Simulation summary

When VNi2P2 [P-3m1] is calculated with r2SCAN, the plasma frequency is 3.43 eV, the root-mean-square Fermi velocity is 2.80 ×10⁵ m/s, the resistivity–mean free path product (ρλ) is 12.9 ×10⁻¹⁶ Ω m², the ħω_p,min is 3.30 eV, the max. plasma freq. is 3.68 eV and the product of bulk resistivity and mean free path (ρ0λ) along the optimal axis is 11.7 ×10⁻¹⁶ Ω m². When the (10-11) BaScGa surface [P-62m] is calculated with PBEsol, the work function φ is 2.84 eV. We ran rev-vdW-DF2+SOC on TaFe2 [Fd-3m] and found that its DOS near EF (about ±0.2 eV) is 1.260 states/eV per atom, its maximum local spin moment is 1.498 μB and its max. abs. orbital moment on a single atom is 0.110 μB. When SmAlO3 [Pnma] is calculated with r2SCAN, the average Bader charge of Sm is 2.19 e, the average Bader charge of Al is 2.59 e and the average Bader charge of O is -1.60 e. When tetragonal NH6PO4 is calculated with r2SCAN+rVV10, the theoretical density is 1.89 g cm⁻³, the formation energy with respect to competing phases is 5 meV per atom and the crystal binding energy relative to isolated atoms is 4.10 eV/atom. In the lab, it shows a density of 1.803 g/cm³ (298 K). We ran r2SCAN on Ca2AuGa4Al3 [P-4m2] and found that its real part of the dielectric function at 633 nm is 0.81 and its absorptive part ε2 of the complex permittivity for 633 nm light is 23. We ran SevenNet-0 (machine-learned potential) on In2Pb7 [P-31m] and found that its heat of formation is 0.00 eV/atom. We ran PBEsol on Na2MnI5Br [I4mm] and found that its maximum local spin moment is 3.135 μB. When ZnAl2Te4 (100) covered by SrHfO3 (010) is calculated with r2SCAN+rVV10, the W_sep is 0.27 J/m², the shortest interfacial contact distance is 2.82 angstrom and the dipole-induced potential shift at the interface is 0.04 eV. When GdClF2 [Cmcm] is calculated with r2SCAN, the convex hull distance ΔE_hull is 0.0 meV per atom, the crystal binding energy relative to isolated atoms is 5.58 eV/atom and the theoretical density is 5.84 g cm⁻³. When a substitutional promethium impurity at the zinc site in ZnSeO3 [Pnma] (at the chemical potential limit most favorable to the defect) is calculated with r2SCAN with HSE06 band edges, the formation energy for EF in the middle of the band gap is 2.21 eV. We ran r2SCAN on MgTi2Se3 [P63/mmc] and found that its incompressibility is 72 GPa.